Computed values

Within r2SCAN+rVV10, I4LiY (P2/m, no. 10) is found to have an effective mass of electrons in the layer plane of 0.66 m_e, a density of states effective mass for electrons of 1.7 m_e, an effective density of states in the conduction band at 300 K of 5.5e+19 cm^-3, a spacing of the two lowest CBs of 1.32 eV, an effective mass of holes of 1.3 m_e and an in-plane hole mass of 2.6 m_e.